{"compound": "Ca2MgRu2", "space_group": "Immm", "method": "HSE06", "lowest optical phonon at the zone centre (negative if imaginary) [cm⁻¹]": 91.22}
{"compound": "ordered Cd0.5Hg0.25Zn0.25Se", "space_group": "Cm", "system": "(001) plane strained biaxially by -1.6%", "method": "Stillinger-Weber (force field)", "lowest optical phonon at the zone centre (negative if imaginary) [cm⁻¹]": 58.52}
{"compound": "ZnIn2GeN4", "space_group": "I-42m", "method": "PBEsol", "lowest optical phonon at the zone centre (negative if imaginary) [cm⁻¹]": 136.6}
{"compound": "LaIn2BiTe4", "space_group": "P2/m", "system": "+3.6% biaxial (001) strain at constant perpendicular cell length", "method": "BEEF-vdW", "remark": "doubtful: differences from other cells or methods may come from unequal k-meshes, smearings or other settings", "lowest optical phonon at the zone centre (negative if imaginary) [cm⁻¹]": -32.90}
{"compound": "HfPt2Ga", "space_group": "P6_3/mmc", "system": "(11-20) plane strained biaxially by -0.75%", "method": "r²SCAN", "lowest optical phonon at the zone centre (negative if imaginary) [cm⁻¹]": 61.49}
{"compound": "Pt2CuZn", "space_group": "I4/mmm", "method": "PBEsol", "lowest optical phonon at the zone centre (negative if imaginary) [cm⁻¹]": 99.76, "resistivity from phonons at 300 K (in the basal plane) [μΩ cm]": 4.178, "resistivity from phonons at 300 K (along c) [μΩ cm]": 3.272, "electron-phonon coupling constant λ": 0.168, "electrons' mean free path at 300 K [nm]": 24.79}
{"compound": "ScCuIn", "space_group": "P63/mmc", "method": "PBEsol", "lowest optical phonon at the zone centre (negative if imaginary) [cm⁻¹]": 38.48}
{"compound": "MnCr5", "space_group": "Cmmm", "method": "SevenNet-l3i5 (machine-learned potential)", "lowest optical phonon at the zone centre (negative if imaginary) [cm⁻¹]": 114.0}
{"compound": "ZrSn2S4Se2", "space_group": "P3m1", "system": "external pressure of 4 GPa", "method": "rVV10", "lowest optical phonon at the zone centre (negative if imaginary) [cm⁻¹]": 32.41}
{"compound": "CsZn4BiAs2", "space_group": "P4/mmm", "system": "-2% uniaxial deformation along [001]", "method": "PBEsol", "lowest optical phonon at the zone centre (negative if imaginary) [cm⁻¹]": -47.06}
{"compound": "AgYTe2", "space_group": "R3m", "method": "vdW-DF-C09", "lowest optical phonon at the zone centre (negative if imaginary) [cm⁻¹]": 39.85}
{"compound": "Ag2ZnGeTe4", "space_group": "I-4", "system": "+3.6% shear strain between [100] and [001]", "method": "PBEsol", "lowest optical phonon at the zone centre (negative if imaginary) [cm⁻¹]": 28.18}
{"compound": "ordered In0.75Ga0.25P0.5As0.5", "space_group": "Amm2", "method": "r²SCAN", "lowest optical phonon at the zone centre (negative if imaginary) [cm⁻¹]": 47.19}
{"compound": "BeZn3S4", "space_group": "R3m", "system": "+2.4% uniaxial deformation along [1-100]", "method": "r²SCAN", "lowest optical phonon at the zone centre (negative if imaginary) [cm⁻¹]": 60.35, "mean electronic relative permittivity": 5.295, "long-wavelength refractive index (mean over directions)": 2.301}
{"compound": "Hf2SiO", "space_group": "P6_3/mmc", "method": "r²SCAN", "lowest optical phonon at the zone centre (negative if imaginary) [cm⁻¹]": 60.65}
{"compound": "ordered Cd0.2Zn0.8S0.6Te0.4", "space_group": "R3m", "system": "(11-20) plane strained biaxially by +0.75%", "method": "PBEsol", "lowest optical phonon at the zone centre (negative if imaginary) [cm⁻¹]": 28.04}
{"compound": "KHSe", "space_group": "R3m", "method": "HSE06", "lowest optical phonon at the zone centre (negative if imaginary) [cm⁻¹]": 80.78}
{"compound": "CrIn4", "space_group": "Im-3m", "method": "r²SCAN", "lowest optical phonon at the zone centre (negative if imaginary) [cm⁻¹]": 42.41}
{"compound": "YScGe2O7", "space_group": "C2", "system": "-1.6% biaxial strain in the (001) plane", "method": "r²SCAN", "lowest optical phonon at the zone centre (negative if imaginary) [cm⁻¹]": 77.25}
{"compound": "CaAu3SnGe", "space_group": "P-6m2", "method": "HSE06", "lowest optical phonon at the zone centre (negative if imaginary) [cm⁻¹]": -29.39}
{"compound": "Co2CuAl", "space_group": "Fm-3m", "system": "at the lattice parameters of Rh2CuAl", "method": "r²SCAN", "remark": "doubtful", "lowest optical phonon at the zone centre (negative if imaginary) [cm⁻¹]": -151.1}
{"compound": "magnesium metastannate", "space_group": "P2_1/m", "system": "-1.6% uniaxial deformation along [010]", "method": "BEEF-vdW", "lowest optical phonon at the zone centre (negative if imaginary) [cm⁻¹]": 89.92}
{"compound": "CsAgPbF6", "space_group": "P312", "method": "r²SCAN", "lowest optical phonon at the zone centre (negative if imaginary) [cm⁻¹]": 25.95, "mean electronic relative permittivity": 2.163, "long-wavelength refractive index (mean over directions)": 1.471}
{"compound": "NiPt5Cu4Ga2", "space_group": "C2/m", "system": "external pressure of 4 GPa", "method": "PBEsol", "lowest optical phonon at the zone centre (negative if imaginary) [cm⁻¹]": 33.26}
{"compound": "Al2Pt3Cu2", "space_group": "R3m", "method": "PET-OMat-S (machine-learned potential)", "lowest optical phonon at the zone centre (negative if imaginary) [cm⁻¹]": 38.03}